First-principles data

InGe2P (space group Cm, no. 8) by r²SCAN+rVV10 (remark: without LO-TO splitting) => highest Γ-point phonon frequency 373 cm^-1
SnCdSbP (space group Cc, no. 9) by r²SCAN+rVV10 (remark: without LO-TO splitting) => highest Γ-point phonon frequency 323 cm^-1
SnAu3Sr2 (space group R-3m, no. 166) by PET-OMat-S (machine-learned potential) (remark: without LO-TO splitting) => highest Γ-point phonon frequency 149 cm^-1
Pb3Cd2ZnV (space group C2/m, no. 12) by SevenNet-l3i5 (machine-learned potential) (remark: not the ground state; without LO-TO splitting) => highest Γ-point phonon frequency 131 cm^-1
Al2Ge2O7 (space group C2/c, no. 15) by r²SCAN0 (remark: without LO-TO splitting) => highest Γ-point phonon frequency 1020 cm^-1
Sn2Cu (space group Fm-3m, no. 225) by PET-OMat-S (machine-learned potential) (remark: without LO-TO splitting) => highest Γ-point phonon frequency 123 cm^-1
MoCaSr2N4 (space group Pmn21, no. 31) by DFT-r2SCAN (remark: without LO-TO splitting) => highest Γ-point phonon frequency 854 cm^-1
B2NSb, two-dimensional crystal by DFT-r2SCAN (remark: without LO-TO splitting) => highest Γ-point phonon frequency 1129 cm^-1